[r²SCAN] Lu₁₅ScO₂₄ (C2) (remark: signs depend on the cell's orientation): purely electronic Pockels coefficient r43 = -0.05 pm/V, purely electronic Pockels coefficient r32 = -0.05 pm/V, purely electronic Pockels coefficient r22 = 0.08 pm/V, purely electronic Pockels coefficient r61 = 0.02 pm/V, purely electronic Pockels coefficient r41 = -0.01 pm/V, purely electronic Pockels coefficient r63 = -0.01 pm/V
[r²SCAN] Mg2ZnO3 (Cc) (remark: signs depend on the cell's orientation): purely electronic Pockels coefficient r33 = -0.94 pm/V, purely electronic Pockels coefficient r11 = 0.61 pm/V, purely electronic Pockels coefficient r62 = -0.63 pm/V, purely electronic Pockels coefficient r21 = -0.63 pm/V, purely electronic Pockels coefficient r13 = 0.45 pm/V, purely electronic Pockels coefficient r51 = 0.45 pm/V
[r2SCAN and r2SCAN+rVV10] Cd5TeS4 (I-4m2) (remark: signs depend on the cell's orientation): purely electronic Pockels coefficient r51 = 2.13 pm/V, purely electronic Pockels coefficient r13 = 2.07 pm/V
[r²SCAN] LuP₃O₉ (Cc) (remark: signs depend on the cell's orientation): purely electronic Pockels coefficient r42 = -0.43 pm/V, purely electronic Pockels coefficient r23 = -0.43 pm/V, purely electronic Pockels coefficient r33 = 0.16 pm/V, purely electronic Pockels coefficient r11 = -0.21 pm/V, purely electronic Pockels coefficient r13 = 0.07 pm/V, purely electronic Pockels coefficient r21 = 0.03 pm/V